First-principles data

1L-In2Se3-tet/1L-HfSe3
functional: r²SCAN+rVV10 with HSE06 band edges
CBM of In2Se3-tet relative to HfSe3: 0.634 eV

1L-antimonene/1L-In2Se3-oct
functional: r²SCAN+rVV10 with HSE06 band edges
remark: unreliable, as it has next to no gap
CBM of antimonene relative to In2Se3-oct: 1.39 eV

AlOCl on Mo0.5W0.5S2
functional: r²SCAN+rVV10 with HSE06 band edges
CBM of AlOCl relative to Mo0.5W0.5S2: 2.63 eV

1L-GaSe/1L-ZrNBr
functional: r²SCAN+rVV10 with HSE06 band edges
CBM of GaSe relative to ZrNBr: 1.08 eV

1L-CH/1L-W0.75Mo0.25Se2
functional: r²SCAN+rVV10 with HSE06 band edges
CBM of CH relative to W0.75Mo0.25Se2: 2.53 eV

1L-ZrSe3/1L-ZrNCl
functional: r²SCAN+rVV10 with HSE06 band edges
CBM of ZrSe3 relative to ZrNCl: -0.0373 eV

1L-SnO/1L-MoSeTe
functional: r²SCAN+rVV10 with HSE06 band edges
CBM of SnO relative to MoSeTe: 1.25 eV

GeSe on InSe
functional: r²SCAN+rVV10 with HSE06 band edges
CBM of GeSe relative to InSe: 0.881 eV

1L-WSeTe/1L-HfNI
functional: r²SCAN+rVV10 with HSE06 band edges
CBM of WSeTe relative to HfNI: 0.692 eV

SrFI on CdI2
functional: r²SCAN+rVV10 with HSE06 band edges
CBM of SrFI relative to CdI2: 1.76 eV

1L-W0.75Mo0.25S2/1L-MoSTe
functional: r²SCAN+rVV10 with HSE06 band edges
CBM of W0.75Mo0.25S2 relative to MoSTe: -0.605 eV

1L-TiNBr/1L-SnS2
functional: r²SCAN+rVV10 with HSE06 band edges
CBM of TiNBr relative to SnS2: -0.422 eV